HSE06, as a correction to r2SCAN+rVV10 run on Cu3TaTe2Se2 (Cmm2), (110)-oriented surface finished: ionization energy of the lowest-energy surface (HSE06) = 4.70 eV, surface HSE06 electron affinity = 2.92 eV